| Compound | Symmetry | Theory | net magnetic moment μ [μB per atom] |
|---|---|---|---|
| Li3LuO3 | #167 | r²SCAN | 0.0 |
| N3Ta2 | #115 | r²SCAN | 0.0 |
| Co2CsF7 | #55 | r²SCAN | 0.0 |
| Al2Ni3 | #166 | r²SCAN | 0.0 |